Within r2SCAN+SOC, C₃₆H₂₀N₁₀O₁₀Pb₂ (space group No. 2) is found to have a spin splitting of the valence band of 0.00 meV, a spin-splitting coefficient α_VB of 0.00 eV Å, a conduction-band spin splitting Δ_c of 0.00 meV and a spin-splitting coefficient α_CB of 0.00 eV Å.